Simulation summary

FeCoNi₂(11-20) surface (P-3m1), 4.9 Å thin film; GGA-PBEsol; density of states within about 0.2 eV of the Fermi level 1.291 states/eV per atom; spin polarisation near the Fermi level -70.19 %; largest spin moment on one atom 2.953 μB
LaY₂Ir (Pnma); r²SCAN; elongation of the equilibrium shape 1.13; flatness of the equilibrium shape 1.08; share of the equilibrium shape on its main form of face 19 %; mean surface energy of the equilibrium shape 0.99 J/m²; formation energy of a 5 nm particle -0.353 eV per atom; sphericity of the equilibrium shape 0.97
Fr2PtSe2 (Immm); r²SCAN+rVV10; field gradient Vzz (Fr) -18.9 ×10²¹ V/m²; field gradient's asymmetry (Fr) 0.90; field gradient Vzz (Se) -24.5 ×10²¹ V/m²; field gradient's asymmetry (Se) 0.46
ordered CsLiCdTe₁.₅Se₀.₅ (C2); r²SCAN-L; volume 33.1 Å³ per atom
1L-indium monoselenide/1L-platinum disulfide; r²SCAN+rVV10; binding energy 12.9 meV/Å²; spacing 3.34 Å; interface dipole -0.0537 eV
ordered Hg₀.₂Cd₀.₈Se(11-20) surface (R3m), top layer HgCd₄Se₅, then HgCd₄Se₅; r²SCAN+rVV10; tensile surface stress averaged over directions 0.3 N/m
Cs₂RbBi₂Br₉ (P321); r²SCAN shifted to the HSE06 gap + SOC; calculated onset above band gap 0.19 eV; onset of direct absorption at 10 per μm 2.67 eV; direct absorption at 589 nm 0.00 per μm; efficiency of an ideal solar cell 0.5 μm thick by direct absorption 11.0 %
NbW4Mo (C2/m); r²SCAN; elastic Debye temperature 391.3 K
BaZrV₂O₈ (P-3m1), mobile electrons; HSE06 + SOC; Seebeck coefficient at 900 K (doping 1e+18 per cm³) -738 μV/K; Seebeck coefficient at 900 K (doping 1e+19 per cm³) -540 μV/K; Seebeck coefficient at 900 K (doping 1e+20 per cm³) -343 μV/K; Seebeck coefficient at 900 K (doping 1e+21 per cm³) -159 μV/K
Mg4VPt15 (P4/mmm); r²SCAN; mean Bader charge (Mg) 1.66 e; mean Bader charge (V) 1.45 e; mean Bader charge (Pt) -0.54 e
ZrSnO₃ (R-3); r²SCAN+rVV10; field gradient Vzz (Zr) 6.13 ×10²¹ V/m²; field gradient's asymmetry (Zr) 0.00; quadrupole coupling size (Zr) 26.1 MHz; highest NQR line (Zr) 7.83 MHz; field gradient Vzz (Sn) -18.3 ×10²¹ V/m²; field gradient's asymmetry (Sn) 0.00
Sr₃Pt₄Sb₄ (Immm); r²SCAN+rVV10; states at the Fermi level 0.46 per eV per atom
Cu2Se (C2/m); r²SCAN+rVV10; states at the Fermi level per eV per atom of its element (Cu 3d) 0.056; states at the Fermi level per eV per atom of its element (Se 4p) 0.21
AlSiCN(1 2 0) surface (Pmn2₁); r²SCAN; surface energy 2.59 J/m²
Ag₂GeTe₂S (Cmc2₁); HSE06 + SOC; undoped conductivity over relaxation time (600 K) 0.011 ×10¹⁸ per Ω m s; undoped conductivity over relaxation time (900 K) 0.13 ×10¹⁸ per Ω m s
Ti2GeO6 (Ibam), holes; HSE06 + SOC (remark: The holes are so heavy that they may hop rather than move in bands, which the calculation assumes); highest power factor over relaxation time (300 K) 11 ×10¹⁰ W/(m K² s); highest power factor over relaxation time (600 K) 14 ×10¹⁰ W/(m K² s); highest power factor over relaxation time (900 K) 15 ×10¹⁰ W/(m K² s)